Formula  Space group  Case  Functional  Remark  Result
Pt3Zn5  Cmmm  -  r2SCAN  metallic, and in good metals electrons carry most of the heat  electronic thermal conductivity from the Wiedemann–Franz law at 300 K 69 W/mK; bulk/shear modulus ratio 2.99; longitudinal wave velocity 4.28 km s⁻¹; shear-wave speed c_s 2.06 km s⁻¹; average sound velocity 2.32 km s⁻¹; θ_Debye 285 K; minimum lattice thermal conductivity 0.80 W/mK
indium tin oxide (In₃SnO₆)  R-3  -  r2SCAN  without scattering by electrons; metallic, and in good metals electrons carry most of the heat; the lattice part leaves out scattering by electrons, so may be too high  electronic thermal conductivity from the Wiedemann–Franz law at 300 K 44.00 W/mK; a-axis lattice thermal conductivity at 300 K (r2SCAN, phonon BTE) 4.77 W/mK; lattice thermal conductivity along the b axis at 300 K (BTE, r2SCAN) 4.77 W/mK; lattice thermal conductivity κ_L in the c direction at 300 K from the phonon BTE with the r2SCAN functional 3.96 W/mK; isotopically pure average lattice thermal conductivity at 300 K (r2SCAN, BTE) 4.51 W/mK; phonon thermal conductivity κ_ph in the direction where it is highest, from the Boltzmann equation with r2SCAN at 300 K 4.77 W/mK
SrMgAgAu intermetallic  R3m  -  r2SCAN  metallic, and in good metals electrons carry most of the heat  electronic thermal conductivity from the Wiedemann–Franz law at 300 K 72 W/mK; bulk/shear modulus ratio 2.11; longitudinal wave velocity 3.24 km s⁻¹; shear-wave speed c_s 1.75 km s⁻¹; average sound velocity 1.95 km s⁻¹; θ_Debye 198 K; minimum lattice thermal conductivity 0.43 W/mK
LaAg₃In₂ intermetallic  Cmmm  -  r2SCAN  metallic, and in good metals electrons carry most of the heat  electronic thermal conductivity from the Wiedemann–Franz law at 300 K 35 W/mK; bulk/shear modulus ratio 2.24; longitudinal wave velocity 3.82 km s⁻¹; shear-wave speed c_s 2.02 km s⁻¹; average sound velocity 2.26 km s⁻¹; θ_Debye 238 K; minimum lattice thermal conductivity 0.55 W/mK
rhombohedral molybdenum diboride  -  T/K = 300  r2SCAN  metallic, and in good metals electrons carry most of the heat; the lattice part leaves out scattering by electrons, so may be too high  electronic thermal conductivity from the Wiedemann–Franz law at 300 K 74 W/mK; a-axis lattice thermal conductivity 80 W/mK; κ_L,b 80 W/mK; LTC along the c-axis 65 W/mK
YScPdCu intermetallic  F-43m  -  r2SCAN  metallic, and in good metals electrons carry most of the heat  electronic thermal conductivity at 300 K from the Wiedemann–Franz law (PBEsol) 28 W/mK; bulk/shear modulus ratio 3.45; longitudinal wave velocity 4.49 km s⁻¹; shear-wave speed c_s 2.05 km s⁻¹; average sound velocity 2.31 km s⁻¹; θ_Debye 256 K; minimum lattice thermal conductivity 0.66 W/mK
scandium titanium phosphide (ScTiP)  P4/nmm  -  r2SCAN  metallic, and in good metals electrons carry most of the heat  electronic thermal conductivity from the Wiedemann–Franz law at 300 K 17 W/mK; bulk/shear modulus ratio 1.58; longitudinal wave velocity 7.52 km s⁻¹; shear-wave speed c_s 4.40 km s⁻¹; average sound velocity 4.88 km s⁻¹; θ_Debye 569 K; minimum lattice thermal conductivity 1.4 W/mK
TaSn₂ intermetallic  Fddd  T/K = 300  r2SCAN  metallic, and in good metals electrons carry most of the heat; the lattice part leaves out scattering by electrons, so may be too high  electronic thermal conductivity at 300 K from the Wiedemann–Franz law (PBEsol) 14 W/mK; a-axis lattice thermal conductivity 2.7 W/mK; κ_L,b 2.8 W/mK; LTC along the c-axis 2.2 W/mK
Y₃Ru₂Au intermetallic  P4/mmm  -  r2SCAN  metallic, and in good metals electrons carry most of the heat  electronic thermal conductivity from the Wiedemann–Franz law at 300 K 71 W/mK; bulk/shear modulus ratio 2.62; longitudinal wave velocity 4.27 km s⁻¹; shear-wave speed c_s 2.15 km s⁻¹; average sound velocity 2.41 km s⁻¹; θ_Debye 261 K; minimum lattice thermal conductivity 0.63 W/mK
tantalum molybdenum silicide (TaMoSi)  P-62m  -  r2SCAN  metallic, and in good metals electrons carry most of the heat  electronic thermal conductivity from the Wiedemann–Franz law at 300 K 13 W/mK; bulk/shear modulus ratio 1.86; longitudinal wave velocity 6.15 km s⁻¹; shear-wave speed c_s 3.45 km s⁻¹; average sound velocity 3.83 km s⁻¹; θ_Debye 461 K; minimum lattice thermal conductivity 1.2 W/mK
yttrium magnesium sulfide (Y₂MgS₃)  P-3m1  -  r2SCAN  metallic, and in good metals electrons carry most of the heat  electronic thermal conductivity from the Wiedemann–Franz law at 300 K 13 W/mK; bulk/shear modulus ratio 1.83; longitudinal wave velocity 6.09 km s⁻¹; shear-wave speed c_s 3.43 km s⁻¹; average sound velocity 3.81 km s⁻¹; θ_Debye 417 K; minimum lattice thermal conductivity 0.97 W/mK
Y2PdGe  Amm2  -  r2SCAN  metallic, and in good metals electrons carry most of the heat  electronic thermal conductivity from the Wiedemann–Franz law at 300 K 18 W/mK; bulk/shear modulus ratio 2.18; longitudinal wave velocity 4.64 km s⁻¹; shear-wave speed c_s 2.47 km s⁻¹; average sound velocity 2.76 km s⁻¹; θ_Debye 290 K; minimum lattice thermal conductivity 0.66 W/mK